First-principles data

SnCdCu₂STe₃ [Cm], at a pressure of 1 GPa
functional: DFT-r2SCAN
lowest q = 0 optical phonon frequency ν_opt (minus sign if imaginary): 45.92 cm⁻¹

NbTi₅C₂N₄ [Amm2]
functional: MACE-MPA-0 (machine-learned potential)
lowest q = 0 optical phonon frequency ν_opt (minus sign if imaginary): 159.1 cm⁻¹

WMoNi₂Ge₄Si₄ [C222]
functional: DFT-HSE06
lowest q = 0 optical phonon frequency ν_opt (minus sign if imaginary): -147.2 cm⁻¹

GaInSTe₂ [Cc], biaxially strained by -1.5% in the (001) plane
functional: DFT-PBEsol
lowest q = 0 optical phonon frequency ν_opt (minus sign if imaginary): 35.38 cm⁻¹